r2SCAN+D4 predicts that Li6BiTe2 [P-3m1] has an E_form of -0.91 eV atom⁻¹.

DFT-r2SCAN predicts that Ag1 Cr1 Ni6 [P4/mmm, no. 123] has an E_form of 0.15 eV atom⁻¹.

DFT-r2SCAN gives Al1 La1 Mn3 N4 [I4₁/a, no. 88] an E_form of -0.99 eV atom⁻¹.

DFT-r2SCAN gives PuSeS [P21/c] an E_form of -1.76 eV atom⁻¹.

r2SCAN+rVV10 predicts that NaCl-type neptunium antimonide has an E_form of -0.88 eV atom⁻¹.

DFT-HSE06 gives Cl6 K1 V1 [F4̄3m, no. 216] an E_form of -1.29 eV atom⁻¹.

r2SCAN+U gives Ba3 Ni1 O9 Os2 [P3̄m1, no. 164] an E_form of -2.17 eV atom⁻¹.

DFT-r2SCAN predicts that Al1 Co5 [P6̄2m, no. 189] has an E_form of -0.07 eV atom⁻¹.

DFT-r2SCAN predicts that Ga4 In1 Ir3 Sr2 [P4̄m2, no. 115] has an E_form of -0.53 eV atom⁻¹.

DFT-PBEsol gives niobium diphosphide (NbP₂) [C2/m, no. 12] an E_form of -0.80 eV atom⁻¹.

DFT-r2SCAN predicts that ordered MgAu₂Se₀.₅S₃.₅ [P1, no. 1] has an E_form of -0.51 eV atom⁻¹.

r2SCAN+rVV10 predicts that Cs2 K1 P1 [P6₃/mmc, no. 194] has an E_form of -0.36 eV atom⁻¹.